| formula | space group | case | method | calculated band gap [eV] |
|---|---|---|---|---|
| Cd₄HgSTe₄ | R3m | - | HSE06 hybrid DFT | 0.72 |
| Ca₂Cl₅Rb | Immm | - | DD-r2SCANH+SOC | 8.07 |
| CaNb₂O₈Zr | I4̄m2 | +4.5% shear, axes [110] and [001] | HSE06 hybrid DFT | 4.87 |
| Li5HF4 | R-3m | +4.5% biaxial strain in the (0001) plane | HSE06 hybrid DFT | 6.40 |
| Y3Rh8Pd | R3m | - | r2SCAN meta-GGA | 0.00 |
| Hg₄MgSe₄Te | Imm2 | - | HSE06 hybrid DFT | 0.30 |
| As₃Ga₄N | Amm2 | - | HSE03 | 0.00 |
| AgBr₆Na₂Tl₃ | C2/m | - | r2SCAN+rVV10 | 2.63 |
| NNaOSi | Pca2₁ | - | HSE06 hybrid DFT | 5.64 |
| SSnTe₂Tl₂ | P3m1 | - | HSE06 hybrid DFT | 0.00 |
| HfLaNbO₆ | P3̄1c | ε_biax = -1% in the (0001) plane | HSE06 hybrid DFT | 5.45 |
| Ti2ZrMoSe8 | C2/m | +3% biaxial strain in the (100) plane | HSE06 hybrid DFT | 0.00 |
| CaCo₄Sn₆ | I4̄2m | (001)-oriented surface, 4.6 Å thick | mBEEF | 0.00 |
| CdZnTe2 | Cm | - | GW (G0W0@r2SCAN) | 2.04 |
| Al₄La₂MgPd₃ | P4̄m2 | - | r2SCAN meta-GGA | 0.00 |
| BaClNSr | R3m | - | HSE06 hybrid DFT | 2.53 |